Computed values

Br5 Ca4 Sb1 (C2/m, no. 12) | r²SCAN+rVV10 | electron density of states mass 0.85 m_e | effective density of conduction states at 300 K 2e+19 per cm³ | distance to the next conduction band 0.62 eV | hole mass 0.67 m_e | hole density of states mass 1.6 m_e | effective density of valence states at 300 K 5.3e+19 per cm³
rhombohedral NdAl₃(BO₃)₄ | DFT (r2SCAN) | electron density of states mass 6.1 m_e | effective density of conduction states at 300 K 3.8e+20 per cm³ | distance to the next conduction band 0.47 eV | hole mass 12 m_e | hole density of states mass 8.4 m_e | effective density of valence states at 300 K 6.1e+20 per cm³
As1 Ba1 K1 (P6₃/mmc, no. 194) | r²SCAN+rVV10 | electron density of states mass 0.58 m_e | effective density of conduction states at 300 K 1.1e+19 per cm³ | distance to the next conduction band 0.34 eV | hole mass 0.27 m_e | hole density of states mass 0.33 m_e | effective density of valence states at 300 K 4.7e+18 per cm³
C2 Li1 N4 Y1 (Pbcn, no. 60) | DFT (r2SCAN) | electron density of states mass 2.7 m_e | effective density of conduction states at 300 K 1.1e+20 per cm³ | distance to the next conduction band 0.00 eV | hole mass 1.9 m_e | hole density of states mass 2.4 m_e | effective density of valence states at 300 K 9.3e+19 per cm³
NaCoHfS3 (P21/m) | DFT (r2SCAN) | electron density of states mass 3.2 m_e | effective density of conduction states at 300 K 1.4e+20 per cm³ | distance to the next conduction band of its spin 0.00 eV | distance to the conduction bottom of the other spin 0.40 eV | hole mass 1.9 m_e | hole density of states mass 2.9 m_e
MnP3O9 (Cc) | r²SCAN+U | electron density of states mass 8.7 m_e | effective density of conduction states at 300 K 6.4e+20 per cm³ | distance to the next conduction band of its spin 0.00 eV | distance to the conduction bottom of the other spin 2.23 eV | hole mass 6.7 m_e | hole density of states mass 5.2 m_e
maricite-type AgMgVO₄ | DFT (r2SCAN) | electron density of states mass 2.4 m_e | effective density of conduction states at 300 K 9.6e+19 per cm³ | distance to the next conduction band 0.00 eV | hole mass 3.1 m_e | hole density of states mass 8.9 m_e | effective density of valence states at 300 K 6.6e+20 per cm³
Cs2KLuF6 (Fm-3m) | DFT (r2SCAN) | electron density of states mass 0.47 m_e | effective density of conduction states at 300 K 8.1e+18 per cm³ | distance to the next conduction band 1.13 eV | distance to the next valence band 0.00 eV
Li1 O3 Ta1 (Pnma, no. 62) | DFT (r2SCAN) | electron density of states mass 1.3 m_e | effective density of conduction states at 300 K 3.7e+19 per cm³ | distance to the next conduction band 0.00 eV | hole mass 3.0 m_e | hole density of states mass 12 m_e | effective density of valence states at 300 K 1e+21 per cm³
LaCrPoO6 (P-31c) | DFT (r2SCAN) | electron density of states mass 5.5 m_e | effective density of conduction states at 300 K 3.2e+20 per cm³ | distance to the next conduction band of its spin 0.00 eV | hole mass 4.8 m_e | hole density of states mass 6.0 m_e | effective density of valence states at 300 K 3.7e+20 per cm³
ZnFeGe2O6 (P21/c) | r²SCAN+U | electron density of states mass 0.34 m_e | effective density of conduction states at 300 K 4.9e+18 per cm³ | distance to the next conduction band of its spin 1.78 eV | hole density of states mass 20 m_e | effective density of valence states at 300 K 2.3e+21 per cm³ | distance to the next valence band of its spin 0.00 eV
Ag2 Mo3 O16 Te3 (C2, no. 5) | DFT (r2SCAN) | electron density of states mass 2.5 m_e | effective density of conduction states at 300 K 1e+20 per cm³ | distance to the next conduction band 0.08 eV | hole mass 9.8 m_e | hole density of states mass 6.5 m_e | effective density of valence states at 300 K 4.1e+20 per cm³
Br6 Fr2 In1 Y1 (Fm3̄m, no. 225) | r²SCAN+rVV10 | electron density of states mass 1.9 m_e | effective density of conduction states at 300 K 6.8e+19 per cm³ | distance to the next conduction band 0.18 eV | hole mass 0.59 m_e | hole density of states mass 1.4 m_e | effective density of valence states at 300 K 4e+19 per cm³
K2 O4 Sm1 Tb1 (P2/m, no. 10) | DFT (r2SCAN) | electron density of states mass 0.99 m_e | effective density of conduction states at 300 K 2.5e+19 per cm³ | distance to the next conduction band 0.04 eV | hole mass 2.3 m_e | hole density of states mass 4.3 m_e | effective density of valence states at 300 K 2.3e+20 per cm³
Cu1 La2 S5 Sc1 (Cmc2₁, no. 36) | DFT (r2SCAN) | electron density of states mass 2.0 m_e | effective density of conduction states at 300 K 7.2e+19 per cm³ | distance to the next conduction band 0.30 eV | hole mass 0.83 m_e | hole density of states mass 1.0 m_e | effective density of valence states at 300 K 2.5e+19 per cm³
Cl6 Co1 In1 Tl1 (C2, no. 5) | r²SCAN+U+rVV10 | electron density of states mass 11 m_e | effective density of conduction states at 300 K 9.8e+20 per cm³ | distance to the next conduction band of its spin 0.57 eV | hole mass 1.3 m_e | hole density of states mass 1.9 m_e | effective density of valence states at 300 K 6.4e+19 per cm³
AlPSe4 (C2/c) | r²SCAN+rVV10 | electron density of states mass 0.85 m_e | effective density of conduction states at 300 K 2e+19 per cm³ | distance to the next conduction band 0.71 eV | hole mass 2.2 m_e | hole density of states mass 3.1 m_e | effective density of valence states at 300 K 1.4e+20 per cm³
O8 Sr1 Ti1 V2 (C2/c, no. 15) | DFT (r2SCAN) | electron density of states mass 1.7 m_e | effective density of conduction states at 300 K 5.6e+19 per cm³ | distance to the next conduction band 0.33 eV | hole mass 3.6 m_e | hole density of states mass 6.0 m_e | effective density of valence states at 300 K 3.7e+20 per cm³
Li4CdGe2S7 (Cc) | DFT (r2SCAN) | electron density of states mass 0.67 m_e | effective density of conduction states at 300 K 1.4e+19 per cm³ | distance to the next conduction band 0.11 eV | hole mass 1.8 m_e | hole density of states mass 2.3 m_e | effective density of valence states at 300 K 8.5e+19 per cm³
BaPdTe (P-6m2) | r²SCAN+rVV10 | electron density of states mass 0.93 m_e | effective density of conduction states at 300 K 2.3e+19 per cm³ | distance to the next conduction band 0.19 eV | hole mass 0.21 m_e | hole density of states mass 0.42 m_e | effective density of valence states at 300 K 6.8e+18 per cm³
Li4DyY3S8 (R-3m) | DFT (r2SCAN) | electron density of states mass 1.1 m_e | effective density of conduction states at 300 K 2.9e+19 per cm³ | distance to the next conduction band 0.00 eV | hole mass 0.97 m_e | hole density of states mass 2.7 m_e | effective density of valence states at 300 K 1.1e+20 per cm³
Cl6 Cs1 Mn1 Sr1 (C2, no. 5) | r²SCAN+U+rVV10 | electron density of states mass 8.2 m_e | effective density of conduction states at 300 K 5.9e+20 per cm³ | distance to the next conduction band of its spin 4.32 eV | distance to the conduction bottom of the other spin 2.55 eV | hole mass 23 m_e | hole density of states mass 12 m_e
Ba1 Ni1 O6 Se2 (C2/c, no. 15) | r²SCAN+U | electron density of states mass 3.2 m_e | effective density of conduction states at 300 K 1.4e+20 per cm³ | distance to the next conduction band of its spin 0.00 eV | distance to the conduction bottom of the other spin 1.99 eV | hole mass 4.0 m_e | hole density of states mass 2.3 m_e
spinel Lu₂MgSe₄ | r²SCAN+rVV10 | electron density of states mass 0.38 m_e | effective density of conduction states at 300 K 6e+18 per cm³ | distance to the next conduction band 0.51 eV | hole mass 0.89 m_e | hole density of states mass 2.1 m_e | effective density of valence states at 300 K 7.4e+19 per cm³